[r2SCAN+rVV10] TiCu2RbCsO4 (space group Ima2, #46): total magnetic moment = 0.00 μB/formula unit
[r²SCAN] AlCs2F7 (space group P4/mmm, #123): total magnetic moment = 0.00 μB/formula unit
[r²SCAN] weberite-type TaLa3O7: total magnetic moment = 0.00 μB/formula unit
[r2SCAN+rVV10] CrLiCl3 (space group Cc, #9): total magnetic moment = 4.0 μB/formula unit
[PBEsol] Ni6FeMn (space group P4/mmm, #123): total magnetic moment = 10.05 μB/formula unit
[optB86b-vdW] PbCaBr4 (space group P21212, #18): total magnetic moment = 0.00 μB/formula unit
[r²SCAN] LiLuGeO4 (space group Cmcm): total magnetic moment = 0.00 μB/formula unit
[r²SCAN] CuLi3O2 (space group Ibam, #72): total magnetic moment = 0.00 μB/formula unit
[r2SCAN+rVV10] V3NbTe8 (space group Cm, #8): total magnetic moment = 0.00 μB/formula unit
[r²SCAN] fluorite neptunium(IV) oxide: total magnetic moment = 3.0 μB/formula unit
[r2SCAN+rVV10] Sc2NCl2 (space group R-3m, #166): total magnetic moment = 0.00 μB/formula unit
[r²SCAN] AlGaNi2 (space group Fm-3m, #225): total magnetic moment = 0.00 μB/formula unit
[r2SCAN+rVV10] ScPtGe (space group Pnma): total magnetic moment = 0.00 μB/formula unit
[HSEsol] BaTeO2 (space group C2/m, #12): total magnetic moment = 0.00 μB/formula unit
[r2SCAN+rVV10] r-BS (space group R-3m): total magnetic moment = 0.00 μB/formula unit
[r2SCAN+rVV10] InLa2Si2 (space group Pbam, #55): total magnetic moment = 0.00 μB/formula unit